compound	symmetry	system	theory	remark	result
GaPSe4	C2221	-	r2SCAN+rVV10 shifted to the HSE06 gap	-	n (E ∥ a, λ = 589 nm) 3.08; refractive index n_b at 589 nm 2.98; refractive index at 589 nm for light polarized along c 2.96
MnCoGa2	P4/mmm	(100) surface, ending in Co (out of MnCo) over 2 Ga	r2SCAN	-	E_vac − E_F 4.2 eV
Al2.5B1.5C3	R-3m	chemically disordered alloy	HSE06	The cell didn't keep the structure that is given, since its atoms moved up to 1.0 Å from their sites, so its values are those of a distorted form	calculated SOC-corrected band gap 1.97 eV
Zr4GeN2	Cmcm	-	r2SCAN	-	volume-specific absorption cross-section σ_abs/V of a small sphere in H₂O (400–700 nm) 18 μm²/μm³; volume-specific absorption cross-section σ_abs/V of a small sphere in H₂O (700–1350 nm) 5.1 μm²/μm³